{"compound": "VMn2Ge", "space_group": "P4/mmm", "system": "+2.4% biaxial strain in the (100) plane, other dimensions held", "method": "PBEsol", "mean distance to the closest neighbouring atom [Å]": 2.491, "shortest Ge–X distance (X in the first shell) [Å]": 2.491, "longest Ge–X distance (X = first-shell neighbor) [Å]": 2.529}
{"compound": "InFeGaF6", "space_group": "C2", "system": "spins 90° spiral", "method": "PBEsol", "mean distance to the closest neighbouring atom [Å]": 2.018}
{"compound": "MgScZrIr (110)", "space_group": "F-43m", "system": "9.4 Å film", "method": "r²SCAN", "mean distance to the closest neighbouring atom [Å]": 2.770, "film thickness t from the outermost nuclear positions [Å]": 9.229, "minimum nearest-neighbour distance [Å]": 2.574}
{"compound": "Zr4CoGa", "space_group": "P4/mcc", "system": "(101) surface, 6.2 Å film", "method": "r²SCAN", "mean distance to the closest neighbouring atom [Å]": 2.604, "film thickness t from the outermost nuclear positions [Å]": 4.761, "minimum nearest-neighbour distance [Å]": 2.447}